Computed values

* Ca2Pt3InGe4 [P-4m2, #115]: DFT (r2SCAN) bare Drude plasma energy 5.08 eV, minimum unscreened plasma energy over polarizations 4.31 eV, lowest plasmon energy 13.99 eV, plasmonic quality factor −ε1/ε2 at 633 nm 0.27, solar absorptance at zero transmittance 41 %, VLT (10 nm film) 37 %
* SrPt5Ga2 [Immm, #71]: DFT (r2SCAN) bare Drude plasma energy 4.59 eV, minimum unscreened plasma energy over polarizations 3.59 eV, lowest plasmon energy 13.14 eV, solar absorptance at zero transmittance 40 %, VLT (10 nm film) 18 %, hyperbolic spectral bandwidth Δ(ħω) 0.00 eV
* La3Zn2Sn [P-3m1, #164]: DFT (r2SCAN) bare Drude plasma energy 2.67 eV, minimum unscreened plasma energy over polarizations 2.29 eV, lowest plasmon energy 11.86 eV, plasmonic quality factor −ε1/ε2 at 633 nm 0.10, solar absorptance at zero transmittance 42 %, VLT (10 nm film) 23 %
* Y4SiS3 [I4/mmm, #139]: DFT (r2SCAN) bare Drude plasma energy 4.57 eV, minimum unscreened plasma energy over polarizations 4.04 eV, lowest plasmon energy 17.13 eV, solar absorptance at zero transmittance 53 %, VLT (10 nm film) 54 %, hyperbolic spectral bandwidth Δ(ħω) 0.00 eV
* Y2ZnGa3 [Pmm2]: DFT (r2SCAN) bare Drude plasma energy 4.75 eV, minimum unscreened plasma energy over polarizations 4.04 eV, lowest plasmon energy 14.30 eV, plasmonic quality factor −ε1/ε2 at 633 nm 0.02, solar absorptance at zero transmittance 45 %, VLT (10 nm film) 32 %
* Sr2Al2Ge3 [C2/m, #12]: DFT (r2SCAN) bare Drude plasma energy 2.16 eV, minimum unscreened plasma energy over polarizations 1.43 eV, lowest plasmon energy 13.11 eV, solar absorptance at zero transmittance 60 %, VLT (10 nm film) 30 %, hyperbolic spectral bandwidth Δ(ħω) 0.00 eV
* MnCo [R-3m]: DFT (r2SCAN) bare Drude plasma energy 4.12 eV, minimum unscreened plasma energy over polarizations 1.89 eV, lowest plasmon energy 11.33 eV, plasmonic quality factor −ε1/ε2 at 633 nm 0.23, solar absorptance at zero transmittance 37 %, VLT (10 nm film) 23 %
* ordered Sr0.5Ca0.5PdP [P-3m1, #164]: DFT (r2SCAN) bare Drude plasma energy 4.98 eV, minimum unscreened plasma energy over polarizations 0.94 eV, lowest plasmon energy 3.55 eV, photon-energy span of the clear window above the plasmon 0.00 eV, plasmonic quality factor −ε1/ε2 at 633 nm 0.07, solar absorptance at zero transmittance 47 %
* ScPd4Ga2Al [R-3m, #166]: DFT (r2SCAN) bare Drude plasma energy 5.91 eV, minimum unscreened plasma energy over polarizations 5.41 eV, lowest plasmon energy 14.11 eV, plasmonic quality factor −ε1/ε2 at 633 nm 0.15, solar absorptance at zero transmittance 38 %, VLT (10 nm film) 35 %
* Cu4As [I4/m, #87]: DFT (r2SCAN) bare Drude plasma energy 6.13 eV, minimum unscreened plasma energy over polarizations 5.48 eV, lowest plasmon energy 17.21 eV, plasmonic quality factor −ε1/ε2 at 633 nm 0.45, solar absorptance at zero transmittance 33 %, VLT (10 nm film) 23 %
* YPtSi [Pnma, #62]: DFT (r2SCAN) bare Drude plasma energy 4.15 eV, minimum unscreened plasma energy over polarizations 3.47 eV, lowest plasmon energy 16.38 eV, solar absorptance at zero transmittance 49 %, VLT (10 nm film) 35 %, hyperbolic spectral bandwidth Δ(ħω) 0.00 eV
* SrCu2Ga [R-3m]: DFT (r2SCAN) bare Drude plasma energy 5.87 eV, minimum unscreened plasma energy over polarizations 2.47 eV, lowest plasmon energy 3.21 eV, photon-energy span of the clear window above the plasmon 0.00 eV, plasmonic quality factor −ε1/ε2 at 633 nm 1.5, solar absorptance at zero transmittance 33 %
* CaAg2Ge2 [I4/mmm, #139]: DFT (r2SCAN) bare Drude plasma energy 5.40 eV, minimum unscreened plasma energy over polarizations 4.93 eV, solar absorptance at zero transmittance 46 %, VLT (10 nm film) 40 %, mean interband ε″ (800–2500 nm) 17
* Au8InGe2 [C2/m, #12]: DFT (r2SCAN) bare Drude plasma energy 5.09 eV, minimum unscreened plasma energy over polarizations 4.87 eV, lowest plasmon energy 10.67 eV, plasmonic quality factor −ε1/ε2 at 633 nm 0.78, solar absorptance at zero transmittance 26 %, VLT (10 nm film) 20 %
* La2AsBr2 [P-3m1]: r2SCAN+rVV10 bare Drude plasma energy 2.84 eV, minimum unscreened plasma energy over polarizations 0.53 eV, lowest plasmon energy 1.33 eV, onset of interband transitions 1.52 eV, photon-energy span of the clear window above the plasmon 0.19 eV, solar absorptance at zero transmittance 70 %
* Mg3Au4In [P4/mmm, #123]: DFT (r2SCAN) bare Drude plasma energy 7.91 eV, minimum unscreened plasma energy over polarizations 7.84 eV, plasmonic quality factor −ε1/ε2 at 633 nm 1.8, solar absorptance at zero transmittance 16 %, VLT (10 nm film) 20 %, hyperbolic spectral bandwidth Δ(ħω) 0.00 eV
* Hf4GaC2As [P-6m2, #187]: DFT (r2SCAN) bare Drude plasma energy 4.32 eV, minimum unscreened plasma energy over polarizations 2.26 eV, lowest plasmon energy 19.98 eV, solar absorptance at zero transmittance 49 %, VLT (10 nm film) 32 %, hyperbolic spectral bandwidth Δ(ħω) 0.00 eV
* Ni2Cu3Zn4 [C2/m, #12]: DFT (r2SCAN) bare Drude plasma energy 6.79 eV, minimum unscreened plasma energy over polarizations 5.84 eV, lowest plasmon energy 11.98 eV, plasmonic quality factor −ε1/ε2 at 633 nm 0.77, solar absorptance at zero transmittance 29 %, VLT (10 nm film) 34 %
* Ag6Au5Ga [Immm, #71]: DFT (r2SCAN) bare Drude plasma energy 7.62 eV, minimum unscreened plasma energy over polarizations 6.94 eV, plasmonic quality factor −ε1/ε2 at 633 nm 2.5, solar absorptance at zero transmittance 17 %, VLT (10 nm film) 42 %, hyperbolic spectral bandwidth Δ(ħω) 0.00 eV
* La4SnSbSe2 [P2/m, #10]: r2SCAN+rVV10 bare Drude plasma energy 3.03 eV, lowest plasmon energy 11.69 eV, solar absorptance at zero transmittance 65 %, VLT (10 nm film) 44 %, hyperbolic spectral bandwidth Δ(ħω) 0.00 eV, mean interband ε″ (800–2500 nm) 6.5
* Mg7Rh3 [C2/m, #12]: DFT (r2SCAN) bare Drude plasma energy 4.63 eV, minimum unscreened plasma energy over polarizations 3.65 eV, lowest plasmon energy 13.13 eV, plasmonic quality factor −ε1/ε2 at 633 nm 0.07, solar absorptance at zero transmittance 39 %, VLT (10 nm film) 29 %
* CaYRhPt [P4mm]: DFT (r2SCAN) bare Drude plasma energy 2.71 eV, minimum unscreened plasma energy over polarizations 2.22 eV, lowest plasmon energy 11.44 eV, plasmonic quality factor −ε1/ε2 at 633 nm 0.92, solar absorptance at zero transmittance 34 %, VLT (10 nm film) 39 %
* Sr2SnGe [P21/m]: DFT (r2SCAN) bare Drude plasma energy 2.57 eV, minimum unscreened plasma energy over polarizations 1.65 eV, lowest plasmon energy 11.66 eV, solar absorptance at zero transmittance 61 %, VLT (10 nm film) 25 %, hyperbolic spectral bandwidth Δ(ħω) 0.00 eV
* LaPd3Bi3 [P63/m, #176]: r2SCAN+rVV10 bare Drude plasma energy 2.77 eV, minimum unscreened plasma energy over polarizations 2.50 eV, lowest plasmon energy 11.87 eV, plasmonic quality factor −ε1/ε2 at 633 nm 0.06, solar absorptance at zero transmittance 45 %, VLT (10 nm film) 29 %
* NbWMo4 [C2/m, #12]: DFT (r2SCAN) bare Drude plasma energy 7.32 eV, minimum unscreened plasma energy over polarizations 7.06 eV, lowest plasmon energy 10.95 eV, plasmonic quality factor −ε1/ε2 at 633 nm 0.06, solar absorptance at zero transmittance 34 %, VLT (10 nm film) 16 %
* La2MgIr3Ge4 [P-4m2, #115]: DFT (r2SCAN) bare Drude plasma energy 3.80 eV, minimum unscreened plasma energy over polarizations 2.14 eV, lowest plasmon energy 15.63 eV, plasmonic quality factor −ε1/ε2 at 633 nm 0.20, solar absorptance at zero transmittance 44 %, VLT (10 nm film) 38 %
* Nb5GaGe2 [I4/mcm]: DFT (r2SCAN) bare Drude plasma energy 2.55 eV, lowest plasmon energy 19.66 eV, solar absorptance at zero transmittance 44 %, VLT (10 nm film) 22 %, hyperbolic spectral bandwidth Δ(ħω) 0.00 eV, mean interband ε″ (800–2500 nm) 42
* SrNi3Sn2 [P63/mmc, #194]: DFT (r2SCAN) bare Drude plasma energy 4.48 eV, minimum unscreened plasma energy over polarizations 1.47 eV, lowest plasmon energy 13.01 eV, plasmonic quality factor −ε1/ε2 at 633 nm 0.16, solar absorptance at zero transmittance 44 %, VLT (10 nm film) 42 %
* ErCo6Ge6 [P6/mmm, #191]: DFT (r2SCAN) bare Drude plasma energy 2.23 eV, lowest plasmon energy 19.23 eV, solar absorptance at zero transmittance 47 %, VLT (10 nm film) 27 %, mean interband ε″ (800–2500 nm) 43
* Mg8RhCu2 [C2/m, #12]: DFT (r2SCAN) bare Drude plasma energy 5.79 eV, minimum unscreened plasma energy over polarizations 4.99 eV, lowest plasmon energy 12.06 eV, plasmonic quality factor −ε1/ε2 at 633 nm 0.63, solar absorptance at zero transmittance 24 %, VLT (10 nm film) 22 %
* Sr2CaMg2 [P4/mbm, #127]: DFT (r2SCAN) bare Drude plasma energy 3.94 eV, minimum unscreened plasma energy over polarizations 3.78 eV, lowest plasmon energy 8.94 eV, plasmonic quality factor −ε1/ε2 at 633 nm 2.9, solar absorptance at zero transmittance 21 %, VLT (10 nm film) 66 %
* Y2Pd4SnGe3 [P-4m2]: DFT (r2SCAN) bare Drude plasma energy 5.09 eV, minimum unscreened plasma energy over polarizations 4.71 eV, lowest plasmon energy 14.42 eV, plasmonic quality factor −ε1/ε2 at 633 nm 0.67, solar absorptance at zero transmittance 40 %, VLT (10 nm film) 39 %